crystal & symmetry & theory & result \\
\hline
orthorhombic HgMnGeS$_{3}$ & Cmcm, #63 & r2SCAN meta-GGA & enthalpy of formation -0.44 eV per atom \\
cubic Fr$_{2}$MoAuI$_{6}$ & Fm-3m, #225 & HSE06 hybrid DFT & density ρ 6.167 g cm⁻³; mean nearest-neighbor separation 3.118 Å; unit-cell parameter a 11.73 Å; average of the 6 shortest interatomic distances from the Au site 3.033 Å \\